Computed values

* trigonal Ni6Zr2Ge [P-3m1]: r2SCAN R(450 nm) 54 %, R(550 nm) 61 %, R(633 nm) 61 %, R(650 nm) 61 %
* Mg2YAg [F-43m]: PBEsol lowest zone-center optical phonon frequency (negative if imaginary) 104.5 1/cm, electron-phonon coupling constant λ 0.275, electron mean free path (EMFP) at 300 K 8.396 nm
* triclinic MoHf2O6 [P-1]: r2SCAN+U stiffness matrix element C11 458 GPa, stiffness matrix element C12 189 GPa, stiffness matrix element C13 157 GPa, stiffness matrix element C22 276 GPa, stiffness matrix element C23 185 GPa, stiffness matrix element C33 403 GPa
* rock-salt ThN: G0W0 from r2SCAN hot-electron lifetime at 2 eV (G0W0) 8.9 fs, G₀W₀ IMFP for 2 eV electrons 3.8 nm, G₀W₀ IMFP for 5 eV electrons 0.5 nm, quasihole lifetime at 2 eV from one-shot GW 13.5 fs, hot-hole inelastic mean free path λh at 2 eV from one-shot GW 7.1 nm